1. Y2Pd4GaSn3 (P-4m2): r2SCAN energy above the convex hull 63 meV per atom, cohesive energy per atom 4.49 eV/atom, total DOS at the Fermi energy 0.46 per eV per atom, bare Sommerfeld coefficient 10.8 mJ/(mol K²), crystallographic density D_x 8.23 g/cm³, formation energy with SOC -0.759 eV/atom
2. Mg₈In₃ (C2/m): r2SCAN energy above the convex hull 18 meV per atom, cohesive energy per atom 2.00 eV/atom, total DOS at the Fermi energy 0.37 per eV per atom, bare Sommerfeld coefficient 9.7 mJ/(mol K²), crystallographic density D_x 3.63 g/cm³
3. Y₅Ge₂Bi₂ (Cmce): r2SCAN+rVV10 energy above the convex hull 5 meV per atom, cohesive energy per atom 4.93 eV/atom, total DOS at the Fermi energy 0.67 per eV per atom, bare Sommerfeld coefficient 14.31 mJ/(mol K²), crystallographic density D_x 6.88 g/cm³, formation energy with SOC -1.038 eV/atom
4. KTl2ReBr8 (P2/m): r2SCAN+rVV10 energy above the convex hull 89 meV per atom, cohesive energy per atom 2.93 eV/atom, total DOS at the Fermi energy 0.26 per eV per atom, bare Sommerfeld coefficient 7.2 mJ/(mol K²), crystallographic density D_x 5.35 g/cm³, formation energy with SOC -0.778 eV/atom
5. Y₃CuN (Cmcm): r2SCAN energy above the convex hull 64 meV per atom, cohesive energy per atom 5.03 eV/atom, total DOS at the Fermi energy 0.48 per eV per atom, bare Sommerfeld coefficient 5.70 mJ/(mol K²), crystallographic density D_x 5.50 g/cm³
6. BaRh₂As₂ (C2/c): r2SCAN energy above the convex hull 42 meV per atom, cohesive energy per atom 4.63 eV/atom, total DOS at the Fermi energy 0.44 per eV per atom, bare Sommerfeld coefficient 5.15 mJ/(mol K²), crystallographic density D_x 7.40 g/cm³
7. Ta₂NiRu (I4/mmm): r2SCAN energy above the convex hull 112 meV per atom, cohesive energy per atom 6.96 eV/atom, total DOS at the Fermi energy 0.63 per eV per atom, bare Sommerfeld coefficient 5.92 mJ/(mol K²), crystallographic density D_x 14.53 g/cm³, formation energy with SOC -0.255 eV/atom
8. Nb₃NiSi₃ (C2/m): r2SCAN energy above the convex hull 42 meV per atom, cohesive energy per atom 6.11 eV/atom, total DOS at the Fermi energy 0.49 per eV per atom, bare Sommerfeld coefficient 8.05 mJ/(mol K²), crystallographic density D_x 6.89 g/cm³
9. Ni₃PtO₆ (P2₁/c): r2SCAN+U energy above the convex hull 102 meV per atom, total DOS at the Fermi energy 0.31 per eV per atom, bare Sommerfeld coefficient 7.3 mJ/(mol K²), crystallographic density D_x 7.85 g/cm³, formation energy with SOC -0.875 eV/atom
10. Mn₃Co₄Sb (I4/mmm): r2SCAN energy above the convex hull 18 meV per atom, cohesive energy per atom 4.05 eV/atom, total DOS at the Fermi energy 0.40 per eV per atom, bare Sommerfeld coefficient 7.60 mJ/(mol K²), crystallographic density D_x 8.75 g/cm³, formation energy with SOC -0.157 eV/atom
11. Sc₂AsSe (R3̄m): r2SCAN energy above the convex hull 6 meV per atom, cohesive energy per atom 5.12 eV/atom, total DOS at the Fermi energy 0.42 per eV per atom, bare Sommerfeld coefficient 3.96 mJ/(mol K²), crystallographic density D_x 4.94 g/cm³
12. Ir₄Si₅ (P2₁/m): r2SCAN energy above the convex hull 0.0 meV per atom, cohesive energy per atom 6.48 eV/atom, total DOS at the Fermi energy 0.14 per eV per atom, bare Sommerfeld coefficient 2.88 mJ/(mol K²), crystallographic density D_x 11.58 g/cm³, formation energy with SOC -0.695 eV/atom
13. LaMg₂Zn₃ (P6/mmm): r2SCAN energy above the convex hull 54 meV per atom, cohesive energy per atom 2.19 eV/atom, total DOS at the Fermi energy 0.40 per eV per atom, bare Sommerfeld coefficient 5.58 mJ/(mol K²), crystallographic density D_x 5.21 g/cm³
14. Sr₆In₅Sn (Cmmm): r2SCAN energy above the convex hull 62 meV per atom, cohesive energy per atom 2.73 eV/atom, total DOS at the Fermi energy 0.54 per eV per atom, bare Sommerfeld coefficient 15.2 mJ/(mol K²), crystallographic density D_x 5.06 g/cm³, formation energy with SOC -0.568 eV/atom
15. Mg₂HfTaN₄ (P2/m): r2SCAN energy above the convex hull 67 meV per atom, cohesive energy per atom 6.07 eV/atom, total DOS at the Fermi energy 0.20 per eV per atom, bare Sommerfeld coefficient 3.76 mJ/(mol K²), crystallographic density D_x 8.96 g/cm³, formation energy with SOC -1.452 eV/atom
16. Mn₂CuSn₂ (Pmma): r2SCAN energy above the convex hull 76 meV per atom, cohesive energy per atom 3.37 eV/atom, total DOS at the Fermi energy 0.41 per eV per atom, bare Sommerfeld coefficient 4.80 mJ/(mol K²), crystallographic density D_x 7.71 g/cm³, formation energy with SOC 0.004 eV/atom